When TiCrCuS₄ (P2) is calculated with HSE06, the calculated E_g^dir is 1.10 eV.

When holes in Sb2Se3 (C2/m) is calculated with HSE06 + spin-orbit coupling, the (S²σ/τ)_max at T = 600 K is 36 ×10¹⁰ W/(m K² s) and the (S²σ/τ)_max at T = 900 K is 55 ×10¹⁰ W/(m K² s).

When Ti₂ScN₂ (Immm) is calculated with r2SCAN, the number of electrons in occupied 3d states per Sc atom is 1.8, the centre of gravity of the occupied Sc 3d states with respect to the Fermi energy is -2.20 eV, the number of electrons in occupied 3d states per Ti atom is 2.6, the centre of gravity of the occupied Ti 3d states with respect to the Fermi energy is -2.58 eV, the number of electrons in occupied 2p states per N atom is 4.2 and the centre of gravity of the occupied N 2p states with respect to the Fermi energy is -4.95 eV.

We ran PBEsol on ordered HfIn₀.₅Al₀.₅ (I4̄m2) and found that its B_0 is 112 GPa.